Simulation summary

r2SCAN gives Zn3Al2Se6 (R3) an elastic constant (C11) of 77.9 GPa, an elastic constant (C12) of 30.3 GPa, an elastic constant (C13) of 23.9 GPa, an elastic constant (C33) of 107 GPa, an elastic constant (C44) of 23.3 GPa and an elastic constant (C14) of 0.1 GPa.
r2SCAN+rVV10 gives BaRh2F12 (P-1) an elastic constant (C45) of 3.0 GPa, an elastic constant (C46) of -1.3 GPa and an elastic constant (C56) of -1.4 GPa.
r2SCAN gives Mo3PdN (Cmmm) an elastic constant (C11) of 485 GPa, an elastic constant (C12) of 215 GPa, an elastic constant (C13) of 156 GPa, an elastic constant (C22) of 426 GPa, an elastic constant (C23) of 174 GPa and an elastic constant (C33) of 539 GPa.
r2SCAN+rVV10 predicts that copper antimony disulfide (CuSbS2) (Pnma) (remark: elastically unstable) has an elastic constant (C44) of 24.1 GPa, an elastic constant (C55) of 11.9 GPa and an elastic constant (C66) of -4.4 GPa.
r2SCAN predicts that TiPdGe (Pnma) has an elastic constant (C44) of 73.5 GPa, an elastic constant (C55) of 78.6 GPa and an elastic constant (C66) of 102 GPa.
r2SCAN+rVV10 predicts that BiPdIn2S6 (P21/m) (remark: elastically unstable) has an elastic constant (C46) of 5.2 GPa.
r2SCAN predicts that Ba4Pd3Au (Pmm2) has an elastic constant (C11) of 54.2 GPa, an elastic constant (C12) of 27.1 GPa, an elastic constant (C13) of 22.5 GPa, an elastic constant (C22) of 51.0 GPa, an elastic constant (C23) of 26.4 GPa and an elastic constant (C33) of 45.4 GPa.
r2SCAN gives La2ScNiIr2Sn3 (Amm2) an elastic constant (C44) of 46.2 GPa, an elastic constant (C55) of 39.0 GPa and an elastic constant (C66) of 69.7 GPa.
r2SCAN+U gives YCoB5O10 (P21/c) an elastic constant (C11) of 227 GPa, an elastic constant (C12) of 106 GPa, an elastic constant (C13) of 136 GPa, an elastic constant (C22) of 274 GPa, an elastic constant (C23) of 120 GPa and an elastic constant (C33) of 281 GPa.
r2SCAN predicts that CdAl4O7 (C2/c) has an elastic constant (C11) of 203 GPa, an elastic constant (C12) of 97.4 GPa, an elastic constant (C13) of 100 GPa, an elastic constant (C22) of 234 GPa, an elastic constant (C23) of 104 GPa and an elastic constant (C33) of 222 GPa.
r2SCAN predicts that YSc2Mg5 (I4/mmm) has an elastic constant (C11) of 105 GPa, an elastic constant (C12) of -3.5 GPa, an elastic constant (C13) of 37.3 GPa, an elastic constant (C33) of 64.1 GPa, an elastic constant (C44) of 48.0 GPa and an elastic constant (C66) of 14.6 GPa.
r2SCAN+rVV10 and r2SCAN predicts that CdAlSbSe (R3m) has an elastic constant (C11) of 90.7 GPa, an elastic constant (C12) of 37.5 GPa, an elastic constant (C13) of 34.0 GPa, an elastic constant (C33) of 102 GPa, an elastic constant (C44) of 19.6 GPa and an elastic constant (C14) of -7.8 GPa.
r2SCAN gives MnRh5Zn4 (P4/mmm) an elastic constant (C11) of 257 GPa, an elastic constant (C12) of 157 GPa, an elastic constant (C13) of 159 GPa, an elastic constant (C33) of 257 GPa, an elastic constant (C44) of 114 GPa and an elastic constant (C66) of 116 GPa.
r2SCAN+U predicts that Zn2V3O8 (C2/m) has an elastic constant (C11) of 214 GPa, an elastic constant (C12) of 94.0 GPa, an elastic constant (C13) of 118 GPa, an elastic constant (C22) of 272 GPa, an elastic constant (C23) of 121 GPa and an elastic constant (C33) of 301 GPa.
r2SCAN gives CaSnRuO6 (P-31c) an elastic constant (C11) of 232 GPa, an elastic constant (C12) of 126 GPa, an elastic constant (C13) of 65.7 GPa, an elastic constant (C33) of 98.5 GPa, an elastic constant (C44) of 47.6 GPa and an elastic constant (C15) of 14.0 GPa.
r2SCAN+rVV10 predicts that In2GeSe4 (C2/m) has an elastic constant (C44) of 17.8 GPa, an elastic constant (C55) of 24.4 GPa, an elastic constant (C66) of 30.0 GPa, an elastic constant (C15) of 1.0 GPa, an elastic constant (C25) of -12.2 GPa and an elastic constant (C35) of -5.9 GPa.
r2SCAN+U gives sigma-nickel pyrophosphate (P21/c) an elastic constant (C46) of -13.7 GPa.
r2SCAN+rVV10 gives Rb2NaNbS4 (P-1) an elastic constant (C44) of 10.2 GPa, an elastic constant (C55) of 9.7 GPa, an elastic constant (C66) of 7.8 GPa, an elastic constant (C14) of -0.6 GPa, an elastic constant (C15) of -1.5 GPa and an elastic constant (C16) of -1.3 GPa.
r2SCAN predicts that Y4Ru3Zn (P4/mmm) has an elastic constant (C11) of 169 GPa, an elastic constant (C12) of 80.1 GPa, an elastic constant (C13) of 67.7 GPa, an elastic constant (C33) of 172 GPa, an elastic constant (C44) of 42.3 GPa and an elastic constant (C66) of 59.5 GPa.
r2SCAN gives La2Co2Ga (Immm) an elastic constant (C44) of 4.8 GPa, an elastic constant (C55) of 10.3 GPa and an elastic constant (C66) of 21.5 GPa.
r2SCAN+U gives Sr2Pb2CuFeO6 (Pnc2) an elastic constant (C11) of 178 GPa, an elastic constant (C12) of 60.0 GPa, an elastic constant (C13) of 47.1 GPa, an elastic constant (C22) of 147 GPa, an elastic constant (C23) of 43.3 GPa and an elastic constant (C33) of 135 GPa.
r2SCAN predicts that Ba2RhOF6 (Cc) has an elastic constant (C46) of 2.5 GPa.
r2SCAN gives gamma-triphosphorus pentanitride an elastic constant (C11) of 882 GPa, an elastic constant (C12) of 12.9 GPa, an elastic constant (C13) of 27.6 GPa, an elastic constant (C22) of 298 GPa, an elastic constant (C23) of 38.7 GPa and an elastic constant (C33) of 192 GPa.
r2SCAN+U predicts that CrV(P2O7)2 (P1) has an elastic constant (C45) of 23.9 GPa, an elastic constant (C46) of -0.5 GPa and an elastic constant (C56) of -3.6 GPa.
r2SCAN predicts that SrIr2Ga9 (P6/mmm) has an elastic constant (C11) of 175 GPa, an elastic constant (C12) of 94.9 GPa, an elastic constant (C13) of 44.2 GPa, an elastic constant (C33) of 121 GPa and an elastic constant (C44) of 49.3 GPa.
r2SCAN gives SrCaSn (P21/m) an elastic constant (C11) of 57.9 GPa, an elastic constant (C12) of 19.3 GPa, an elastic constant (C13) of 18.4 GPa, an elastic constant (C22) of 61.0 GPa, an elastic constant (C23) of 19.2 GPa and an elastic constant (C33) of 57.4 GPa.
r2SCAN+U predicts that MnGa2F6 (C2/c) (remark: elastically unstable) has an elastic constant (C44) of 0.9 GPa, an elastic constant (C55) of 15.5 GPa, an elastic constant (C66) of 23.3 GPa, an elastic constant (C15) of 0.4 GPa, an elastic constant (C25) of 2.1 GPa and an elastic constant (C35) of 10.3 GPa.
r2SCAN+rVV10 predicts that La2SnSe4 (C2/m) has an elastic constant (C44) of 20.5 GPa, an elastic constant (C55) of 18.8 GPa, an elastic constant (C66) of 13.4 GPa, an elastic constant (C15) of -5.4 GPa, an elastic constant (C25) of -2.3 GPa and an elastic constant (C35) of -1.5 GPa.
r2SCAN gives Ce3CuSnS7 (P63) an elastic constant (C11) of 107 GPa, an elastic constant (C12) of 33.1 GPa, an elastic constant (C13) of 47.8 GPa, an elastic constant (C33) of 50.9 GPa and an elastic constant (C44) of 33.0 GPa.
r2SCAN predicts that FeNi2Zn (I4/mmm) has an elastic constant (C11) of 247 GPa, an elastic constant (C12) of 126 GPa, an elastic constant (C13) of 166 GPa, an elastic constant (C33) of 240 GPa, an elastic constant (C44) of 125 GPa and an elastic constant (C66) of 109 GPa.
r2SCAN gives SrPtGa2 (Cmcm) an elastic constant (C11) of 102 GPa, an elastic constant (C12) of 72.1 GPa, an elastic constant (C13) of 44.8 GPa, an elastic constant (C22) of 133 GPa, an elastic constant (C23) of 57.4 GPa and an elastic constant (C33) of 119 GPa.
r2SCAN gives Y4In3Ga (Pmm2) an elastic constant (C44) of 32.1 GPa, an elastic constant (C55) of 35.0 GPa and an elastic constant (C66) of 65.6 GPa.